r2SCAN+D4 gives a free-standing 2D crystal of B₂S₂O₉ (space group C2, No. 5) (1L nanosheet) a surface ionization potential (IP) of 10.0 eV.

r2SCAN+rVV10 and r2SCAN predicts that ordered ZnSnSb₁.₅P₀.₅ (space group C2, No. 5) has a maximum e_33 over all directions of 0.16 C m⁻², a maximum longitudinal piezoelectric strain coefficient of 1.8 pC/N, a maximum shear piezoelectric coefficient d of 2.8 pC/N, a magnitude of d_h of 1.2 pC/N, a piezoelectric voltage constant g_33 maximized over crystal orientation of 10.9 mV m/N and a maximum thickness-mode electromechanical coupling coefficient k_t² of 0.2 %.

r²SCAN predicts that Hf₂Mn₄Al₃C₃ (space group C2/c, No. 15) has a magnitude of the spin contribution to the manganese magnetic moment in the presence of SOC of 2.20 Bohr magnetons and a total spin moment M_spin with spin–orbit coupling (SOC) of 0.06 μB per formula unit.

r²SCAN gives Ti on Mg's site next to a vacancy of O in MgO (space group Fm-3m) an association energy (Ti_Mg•• + V_O• -> (Ti_Mg-V_O)•••, positive if bound) of -0.95 eV, an association energy (Ti_Mg• + V_O• -> (Ti_Mg-V_O)••, positive if bound) of -0.12 eV, an association energy (Ti_Mg• + V_O× -> (Ti_Mg-V_O)•, positive if bound) of 0.33 eV and an association energy (Ti_Mg× + V_O× -> (Ti_Mg-V_O)×, positive if bound) of 0.72 eV.

SCAN+rVV10 gives HfPt₅ (space group Cmmm, No. 65) an electronic density of states near the Fermi level (within about 0.2 eV) of 0.710 states/eV per atom.

r²SCAN predicts that the 119Sn Mössbauer spectrum of Zr6CuSn2 (space group P-62m) has a Sn isomer shift relative to CaSnO₃ or SnO₂ of 1.70 mm/s, a QS(Sn) of -0.86 mm/s, an electric field gradient (EFG) V_zz at tin nuclei of 10.4 ×10²¹ V/m² and an asymmetry parameter of the electric field gradient at Sn of 0.00.

r²SCAN gives Hg-1223 (Hg-1223) (evaluated at temperature T = 300 K) an intragranular κ_lat along the a axis (grain size 100 nm) of 4.0 W/m-K, a κ_L along b in a single 100 nm grain of 4.0 W/m-K and a lattice thermal conductivity along the c axis within a single 100 nm grain of 1.1 W/m-K.

r²SCAN predicts that the (001) surface of SrIrIn6 (space group Pmma) (ending in 2 In over In) has a work function φ of 4.3 eV.

r2SCAN+rVV10 predicts that ruthenium-99 Mössbauer spectra of Ag₂RuBr₄F₂ (space group C2/m, No. 12) has a δ(Ru) relative to metallic Ru of -0.35 mm/s, an e²qQ for Ru of 0.65 mm/s, an electric field gradient (EFG) V_zz at ruthenium nuclei of 8.39 ×10²¹ V/m² and an asymmetry parameter of the electric field gradient at Ru of 0.03.

PBEsol predicts that GaAlB2N4 (space group Amm2) (-1.5% biaxial strain in the (001) plane) has an E_strained − E_unstrained of 6.017 meV per atom and an average in-plane stress (σ_xx + σ_yy)/2 (tensile > 0) of -7.603 GPa.

r²SCAN gives A15 Mo3Os (space group Pm-3n) a D(E_F) of 0.91 per eV per atom.

r2SCAN with HSE06 band edges gives the Zn self-interstitial in zinc hexafluorostannate (ZnSnF₆) (space group R-3, No. 148) (at the allowed chemical potentials that minimize its formation energy) (remark: further charges may be stable) a defect formation energy of the +2 charge state for E_F at the valence band edge of -7.29 eV, a defect formation energy of the +1 charge state for E_F at the valence band edge of -2.41 eV and a defect formation energy of the 0 charge state for E_F at the valence band edge of 2.27 eV.

PBEsol gives ordered CaS₀.₂Se₀.₈ (space group Immm, No. 71) (remark: without LO-TO splitting) a highest Γ-point phonon frequency of 265 cm-1.

r²SCAN predicts that cubic calcium metatantalate has a calculated density of 7.02 g/cm3.

HISS gives RhPdZnAl (space group P4mm) (at 6 GPa) a volume of 13 Å^3/atom.

r²SCAN gives Mg₂Pt₂In (space group Immm, No. 71) a Pt 5d partial density of states at the Fermi level per eV per Pt atom of 0.18, an In 5s partial density of states at the Fermi level per eV per In atom of 0.067 and an In 5p partial density of states at the Fermi level per eV per In atom of 0.50.

r2SCAN+rVV10 predicts that BaCu₂Bi₂ (space group P4/nmm, No. 129) has a D(E_F) with spin-orbit interaction of 0.29 per eV per atom.

r²SCAN gives CaAgZnSi₂ (space group I-4m2, No. 119) a modulus of rigidity of 50.5 GPa, an E-modulus of 126 GPa, a Poisson's ratio ν of 0.24, a calculated density of 4.86 g/cm3, a bulk modulus (K) of 81.4 GPa and a Ranganathan–Ostoja-Starzewski anisotropy index of 0.26.

r²SCAN predicts that Ca3Mg7In4 (space group C2/m) has a D(E_F) of 0.42 per eV per atom.

HSE06 gives Rb3Br2Cl (space group P-3m1) a calculated E_g of 5.6 eV.

r²SCAN gives cadmium aluminate (CdAl₂O₄) (space group Pnma, No. 62) a static dielectric constant κ of 13.

r2SCAN+SOC predicts that hole transport in RbSb₂(PO₄)(SO₄)₂ (space group P-1, No. 2) has a Seebeck coefficient α for a doping density of 1e+18/cm³ at 300 K of 699 μV K⁻¹, a Seebeck coefficient α for a doping density of 1e+19/cm³ at 300 K of 501 μV K⁻¹, a Seebeck coefficient α for a doping density of 1e+20/cm³ at 300 K of 303 μV K⁻¹ and a Seebeck coefficient α for a doping density of 1e+21/cm³ at 300 K of 103 μV K⁻¹.

r²SCAN predicts that X2-YSO (space group C2/c, No. 15) has a C46 of 13.2 GPa.

r2SCAN with HSE06's opening predicts that an a-SiO₂/largely crystalline HfO₂ stack with a dipole layer of 75% Yb/25% Mg oxide (remark: a learned potential made the glass; 4f levels left out) has a calculated slab band gap of 4.974 eV.

r²SCAN gives Zr₄Fe₇Si₆ (space group Im-3m, No. 229) a volume of 14 Å^3/atom.

r²SCAN gives SrCu₄Ga₄ (space group I4/m, No. 87) an incompressibility of 84 GPa.

r2SCAN+rVV10 with HSE06 band edges predicts that a F-on-S substitution in ordered CuAlTe₁.₅S₀.₅ (space group C2, No. 5) (at the allowed chemical potentials that minimize its formation energy) has a formation energy (E_F = E_g/2) of 2.51 eV.

r2SCAN+U+rVV10 predicts that Tl₂AgCrI₆ (space group R3, No. 146) has a magnetic moment of 0.3 μ_B/atom.

r2SCAN+rVV10 predicts that IrAsS₄ (space group C2/m, No. 12) has a C46 of -27.4 GPa.

r²SCAN predicts that Mo2IrPd (space group Pmm2) has an electric field gradient (EFG) V_zz at palladium nuclei of 3.57 ×10²¹ V/m², a magnitude of C_Q(Pd) of 57.0 MHz and a frequency of the uppermost Pd NQR line of 17.1 MHz.

r²SCAN predicts that V₂MoPd (space group P4/nmm, No. 129) (lattice parameters set to V₂MoAu values) has an ab-plane electron-phonon resistivity at 300 K of 21.30 μΩ cm, a phonon contribution to the c-axis resistivity at 300 K of 48.45 μΩ cm, an electron-phonon coupling constant λ of 0.439 and a conduction-electron mean free path at 300 K of 6.172 nm.

r2SCAN+D3(BJ) gives a free-standing 2D crystal of BiSb₃Te₆ (space group Pm, No. 6) (2 ML) (remark: doubtful) a cleavage energy E_cl of 0.3 J/m².